DFT results

SnCoMgO₄ in Imma, calculated at 600 K by r²SCAN+U => median MFP of heat-carrying phonons 66 nm, median heat-carrier speed 3.6 km/s, median τ_ph (heat carriers) 17 ps